crystal & space group & case & functional & WF [eV] \\
\hline
HfTi$_4$N$_4$ & I4/m, No. 87 & (001) face, 8.4 Å thick film & PBEsol & 2.92 \\
anti-Th3P4-type Pr$_4$Bi$_3$ & - & (110) face, Pr termination above Bi & r²SCAN+rVV10 & 3.15 \\
Zr$_3$SiO & Cmcm, No. 63 & (010) face & r²SCAN+rVV10 & 3.62 \\
La$_3$IrPt$_2$ & C2/m, No. 12 & (100) face, 13.7 Å thick film & r²SCAN & 3.11 \\
Mg$_8$Pd$_2$Zn & C2/m, No. 12 & (100) face, Mg termination above Mg and MgPd & r²SCAN & 3.68 \\
Pd$_6$CuZn$_2$ & P4$_2$/mnm, No. 136 & (110) face & r²SCAN & 4.87 \\
YCu4Al8 & I4/mmm & (101) surface, ending in Al over Cu2Al2 & r²SCAN & 4.32 \\
Ta8W & I4/mmm & (310) surface & r²SCAN+rVV10 & 4.14 \\
PtPd$_6$Ag$_2$ & C2/m, No. 12 & (100) face, 4.1 Å thick film & r²SCAN & 4.58 \\
TiMo$_7$ & P4/mmm, No. 123 & (312) face & r²SCAN & 3.96 \\
TaMnRuRh & F$\bar{4}$3m, No. 216 & (110) face, TaMnRuRh termination above TaMnRuRh & r²SCAN & 4.65 \\
Mn2Ni3Pt3 & Pmmm & (010) surface, ending in Ni2Pt2 over Mn2NiPt & r²SCAN & 4.94 \\
Mo3S3Br & R-3 & (2-1-13) surface & r²SCAN & 5.03 \\
Ca$_4$Rh$_3$H$_{12}$ & Im$\bar{3}$m, No. 229 & (110) face, half a plane of H termination above Ca$_2$RhH$_2$ & r²SCAN & 3.26 \\
LaCF & C2/m, No. 12 & (100) face, half a plane of La termination above C & r²SCAN & 1.88 \\
SrNi$_3$Ge$_2$ & P6$_3$/mmc, No. 194 & (0001) face, Sr termination above Ge & r²SCAN & 3.42 \\
Ag$_3$BiO$_4$ & P$\bar{4}$3n, No. 218 & (111) face, O termination above 3 Ag & r²SCAN & 5.28 \\
Mg2Pd & P6222 & (11-21) surface & r²SCAN & 3.94 \\
Pd$_5$Ag & Cmmm, No. 65 & (010) face, 5.9 Å thick film & HSE06 & 5.25 \\
BaPt$_3$As & Cmcm, No. 63 & (100) face, 12.7 Å thick film & PBEsol & 3.90 \\
YMn8Fe4 (20-1) & Cm & YFe2 termination above 2 Mn, Mn and Mn & r²SCAN & 3.47 \\
Ta2BC & Cmcm & (111) surface & r²SCAN & 3.99 \\
Hf$_5$S$_8$ & R$\bar{3}$m, No. 166 & (0001) face, 4 S termination above 4 Hf & r²SCAN & 5.14 \\
Au$_7$Cd & I4/mmm, No. 139 & (114) face & r²SCAN & 4.98 \\